{"formula": "K₃Na₃Ba₂Sr₄Ir₁₈Ge₁₈", "sg": "No. 35", "xc": "DFT-r2SCAN", "compression modulus [GPa]": 55}
{"formula": "MgNi₂Sn", "sg": "No. 194", "xc": "DFT-r2SCAN", "compression modulus [GPa]": 123}
{"formula": "VMo₂Ir₃", "sg": "No. 47", "xc": "DFT-r2SCAN", "compression modulus [GPa]": 321}
{"formula": "Pd3Bi2S2", "sg": "C2/m", "xc": "r2SCAN+rVV10", "compression modulus [GPa]": 68}
{"formula": "TiW3Fe8", "sg": "P3m1", "xc": "DFT-r2SCAN", "compression modulus [GPa]": 200}
{"formula": "V₂SnSb", "sg": "No. 51", "case": "2 + 2 superlattice", "xc": "SevenNet-l3i5 (machine-learned potential)", "compression modulus [GPa]": 119}
{"formula": "La₄Ir₂I₃", "sg": "No. 164", "xc": "r2SCAN+rVV10", "compression modulus [GPa]": 35}
{"formula": "Ag₂HfO₃", "sg": "No. 157", "xc": "DFT-r2SCAN", "compression modulus [GPa]": 79}
{"formula": "Mg4Ag3", "sg": "R-3", "xc": "DFT-r2SCAN", "compression modulus [GPa]": 65}
{"formula": "La₃NbO₄Se₂F₂", "sg": "No. 62", "xc": "DFT-r2SCAN", "compression modulus [GPa]": 103}
{"formula": "LiNi₄O₅", "sg": "No. 87", "xc": "DFT-r2SCAN", "compression modulus [GPa]": 187}
{"formula": "CaRu₂GeAs", "sg": "No. 107", "xc": "PET-OMat-S (machine-learned potential)", "compression modulus [GPa]": 103}